{"compound": "amorphous 59.9SiO2-19.8La2O3-20.4TiO2 (mol%)", "method": "r2SCAN+rVV10", "remark": "a learned potential made the glass", "Cahill-Pohl minimum thermal conductivity at 300 K [W/(m K)]": 0.90, "Cahill-Pohl minimum thermal conductivity at high temperature [W/(m K)]": 1.0, "longitudinal speed of sound [km/s]": 5.03, "transverse speed of sound [km/s]": 2.69}
{"compound": "tetragonal NpCl4", "space_group": "I41/amd, No. 141", "method": "r2SCAN+U", "formation energy [eV/atom]": -2.05, "experiment": "formation enthalpy = -992 kJ/mol, or -2.06 eV/atom (tetragonal, 298 K)"}